At the r2SCAN+rVV10 level, C5H10N2F2 (C2/c) shows a volume of the conventional unit cell of 609.5 Å³ and a number of formula units Z of 4.